According to r²SCAN+rVV10 with HSE06 band edges, the Sr(0001) [P6₃/mmc]/MgO(100) [Fm-3m] contact (remark: this method failed a lab check: a barrier's change between two metals on one substrate) has a hole Schottky barrier of 4.69 eV.
At the r²SCAN+SOC level, Mn2CoGaC in P4/mmm shows a μ₀M_spin of 1.47 T.
At the r2SCAN meta-GGA level, Mg4Rh2SnGe in P-6m2 shows a density of states at the Fermi level with spin-orbit coupling of 0.29 per eV per atom.
At the r2SCAN meta-GGA level, Sr₂MnPt₃As₄ in P-4m2 shows an electric field gradient Vzz at Sr of -0.83 ×10²¹ V/m², an asymmetry parameter η of the Sr EFG tensor of 0.32, a Sr quadrupolar coupling constant CQ (absolute value) of 6.14 MHz, a highest ν_NQR(Sr) of 1.01 MHz, an electric field gradient Vzz at Mn of 0.92 ×10²¹ V/m² and an asymmetry parameter η of the Mn EFG tensor of 0.00.